Calculated properties

Ba<sub>3</sub>N<sub>2</sub>OZn in P4/mmm, #123, carbon incorporated on the nitrogen sublattice, growth conditions giving the lowest defect formation energy by r²SCAN with HSE06 band edges => formation energy with the Fermi level at midgap 3.48 eV
N<sub>2</sub>SeZr<sub>2</sub> in P6<sub>3</sub>/mmc, #194, zirconium interstitial, growth conditions giving the lowest defect formation energy by r²SCAN with HSE06 band edges (remark: further charges may be stable) => formation energy with the Fermi level at midgap 3.72 eV
DyKS<sub>2</sub> in R-3m, #166, sulfur vacancy defect, growth conditions giving the lowest defect formation energy by r²SCAN+rVV10 with HSE06 band edges (remark: further charges may be stable) => formation energy with the Fermi level at midgap -0.14 eV
AgCdInS<sub>3</sub> in Cm, #8, indium vacancy defect, growth conditions giving the lowest defect formation energy by r²SCAN+rVV10 with HSE06 band edges (remark: further charges may be stable) => formation energy with the Fermi level at midgap 2.35 eV
MgP<sub>2</sub>Sn in I-42d, #122, lithium incorporated on the magnesium sublattice, growth conditions giving the lowest defect formation energy by r²SCAN with HSE06 band edges => formation energy with the Fermi level at midgap 0.77 eV
double perovskite O<sub>6</sub>SbSmSr<sub>2</sub>, lithium incorporated on the strontium sublattice, growth conditions giving the lowest defect formation energy by r²SCAN with HSE06 band edges => formation energy with the Fermi level at midgap 0.57 eV
ordered AgGaTe<sub>1.5</sub>Se<sub>0.5</sub> in C2, #5, hydrogen in an interstitial position, growth conditions giving the lowest defect formation energy by r²SCAN+rVV10 with HSE06 band edges => formation energy with the Fermi level at midgap 1.73 eV
AlF<sub>3</sub> in Cmcm, #63, beryllium incorporated on the aluminum sublattice, at (0, 0, 0) on Wyckoff site 4a, growth optimized to form this defect by r²SCAN with HSE06 band edges (remark: further charges may be stable) => formation energy with the Fermi level at midgap 0.14 eV
MgO<sub>4</sub>Te in P2/c, #13, aluminum incorporated on the magnesium sublattice, reservoirs: phases into which the host would decompose by r²SCAN with HSE06 band edges (remark: further charges may be stable) => formation energy with the Fermi level at midgap 0.28 eV
O<sub>3</sub>PdSe in C2/m, #12, oxygen vacancy defect, chemical potentials from equilibrium with the compound's decomposition products, position 8j, (x, y, z) = (0.22, 0.31, 0.71) by r²SCAN+rVV10 with HSE06 band edges (remark: further charges may be stable) => formation energy with the Fermi level at midgap 0.74 eV
Au<sub>3</sub>P<sub>7</sub>Sn in P2<sub>1</sub>/m, #11, oxygen incorporated on the phosphorus sublattice, Wyckoff position 4f (0.28, 0.09, 0.2), growth conditions most favorable for the defect by r²SCAN with HSE06 band edges => formation energy with the Fermi level at midgap 2.36 eV
CsOH·2H<sub>2</sub>O in Pca2<sub>1</sub>, #29, oxygen vacancy defect, at (0.2, 0.19, 0.69) on Wyckoff site 4a, growth optimized to form this defect by r²SCAN with HSE06 band edges (remark: further charges may be stable) => formation energy with the Fermi level at midgap 0.94 eV
ullmannite-type BiIrSe, bismuth vacancy defect, growth conditions giving the lowest defect formation energy by r²SCAN with HSE06 band edges => formation energy with the Fermi level at midgap 3.61 eV
Cu<sub>2</sub>RbS<sub>4</sub>V in Ama2, #40, vanadium-on-copper antisite defect, Wyckoff position 4b at (0.25, 0.4, 0.25), most favourable chemical potential limit for the defect by r²SCAN with HSE06 band edges (remark: further charges may be stable) => formation energy with the Fermi level at midgap 0.93 eV
Ca3Zn3Te2O12 in Ia-3d, Li on Ca's site, in the growth that favours it most by r²SCAN with HSE06 band edges (remark: further charges may be stable) => formation energy with the Fermi level at midgap 1.22 eV
Ca<sub>4</sub>GeP<sub>4</sub> in P4<sub>2</sub>/nmc, #137, hydrogen in an interstitial position, growth conditions giving the lowest defect formation energy by r²SCAN with HSE06 band edges => formation energy with the Fermi level at midgap 0.63 eV
CaO<sub>9</sub>Sr<sub>2</sub>Ti<sub>3</sub> in Pm, #6, titanium vacancy defect, Wyckoff 2c, x = 0.5, y = 0.25, z = 0.01, in the chemical potential limit that most favors the defect by r²SCAN with HSE06 band edges (remark: further charges may be stable) => formation energy with the Fermi level at midgap 3.42 eV
S<sub>3</sub>TaTl in Pnma, #62, thallium vacancy defect, growth conditions giving the lowest defect formation energy by r²SCAN with HSE06 band edges (remark: further charges may be stable) => formation energy with the Fermi level at midgap 0.36 eV
C<sub>2</sub>CuN<sub>3</sub> in Cmcm, #63, copper vacancy defect, reservoirs: phases into which the host would decompose by r²SCAN+rVV10 with HSE06 band edges => formation energy with the Fermi level at midgap 1.13 eV
BrNTh in P4/nmm, #129, thorium interstitial, growth conditions giving the lowest defect formation energy by r²SCAN+rVV10 with HSE06 band edges => formation energy with the Fermi level at midgap 5.54 eV
LaBiCu2O2Se2 in P4mm, Bi vacancy, in the growth that favours it most by r²SCAN with HSE06 band edges => formation energy with the Fermi level at midgap 1.29 eV
ordered In<sub>0.5</sub>Al<sub>0.5</sub>P in P-4m2, #115, phosphorus interstitial, growth conditions giving the lowest defect formation energy by r²SCAN with HSE06 band edges => formation energy with the Fermi level at midgap 2.91 eV
CdGeO<sub>5</sub>Pt in C2/c, #15, nitrogen incorporated on the oxygen sublattice, 8f site at (0.11, 0.21, 0.62), in equilibrium with the host's decomposition products by r²SCAN with HSE06 band edges (remark: further charges may be stable) => formation energy with the Fermi level at midgap 3.85 eV
GaNi<sub>2</sub>SbTi<sub>2</sub> in I-42d, #122, tin incorporated on the antimony sublattice, growth conditions giving the lowest defect formation energy by r²SCAN with HSE06 band edges => formation energy with the Fermi level at midgap 0.45 eV
Na2Li(NH2)3 in P42/m, Li on Na's site, site 2a at 0 0 0, in equilibrium with the phases into which the crystal would decompose by r²SCAN with HSE06 band edges (remark: further charges may be stable) => formation energy with the Fermi level at midgap 0.38 eV
orthorhombic O<sub>12</sub>W<sub>3</sub>Y<sub>2</sub>, zirconium incorporated on the yttrium sublattice, growth conditions giving the lowest defect formation energy by r²SCAN with HSE06 band edges => formation energy with the Fermi level at midgap -0.13 eV
Al5As3S3 in Pmm2, S on As's site, site 1c at 0.5 0 0.26, in the growth that favours it most by r²SCAN with HSE06 band edges => formation energy with the Fermi level at midgap 0.30 eV
tetragonal BCu₂InSe₄ in I4̄, interstitial hydrogen atom, at the defect's most favorable μ limit by r²SCAN with HSE06 band edges => formation energy with the Fermi level at midgap 1.49 eV
Li2SnSe3 in Cc, Al on Sn's site, in the growth that favours it most by r²SCAN+rVV10 with HSE06 band edges => formation energy with the Fermi level at midgap 0.58 eV
K2Zn(H2P2O7)2·2H2O in P-1, interstitial K, in the growth that favours it most by r²SCAN with HSE06 band edges => formation energy with the Fermi level at midgap 1.99 eV
ordered Ge<sub>0.3125</sub>Si<sub>0.6875</sub> in Cm, #8, carbon incorporated on the germanium sublattice, at (0.53, 0, 0.61) on Wyckoff site 2a, growth optimized to form this defect by r²SCAN with HSE06 band edges => formation energy with the Fermi level at midgap 2.25 eV
Ba2SeS in R-3m, K on Ba's site, in the growth that favours it most by r²SCAN+rVV10 with HSE06 band edges (remark: further charges may be stable) => formation energy with the Fermi level at midgap -0.05 eV